DFT results

r2SCAN gives MgCu$_6$Ge$_2$ in P4/mmm, #123 a maximum ρλ over the transport axes of 12.0 ×10⁻¹⁶ Ω m².
r2SCAN+rVV10 with HSE06 band edges predicts that the hydrogen vacancy in CaBr$_2$·6H$_2$O in P321, #150 (site 6g at 0.1 0.42 0.1) has a zero-phonon energy for electron capture at a centre of charge 0 of 4.29 eV, a lattice relaxation energy for electron capture by the 0 charge state of 2.24 eV, a mean energy of the phonons coupled to electron capture by a center of charge 0 of 70 meV, a classical barrier for nonradiative electron capture in the 0 charge state of 0.47 eV, a photoluminescence peak energy for radiative recombination of a conduction-band electron with the defect in charge state 0 of 2.04 eV and a full width at half maximum of the emission band at room temperature for electron capture at charge 0 of 1.00 eV.